First-principles data

Sc2Ni2Sn (P4/mbm), neutral Sc vacancy, Sc-rich | DFT-r2SCAN (remark: ends as Ni on Sc's site beside a vacancy of Ni) | formation energy: 3.11 eV
palladium (001) coating on titanium disilicide (010) (C49 type) | r2SCAN+rVV10 (remark: this method failed its lab check) | work of separation: 4.50 J/m² | work of adhesion (at most twice the metal's surface energy): 4.20 J/m² | contact angle: 0 degrees
amorphous Ge40Te33Se27 | r2SCAN with HSE06's shift (remark: a learned potential made the glass) | refractive index at 1550 nm: 3.722
Sc2ZrGa6 (P6/mmm) | DFT-r2SCAN | states at the Fermi level: 0.31 per eV per atom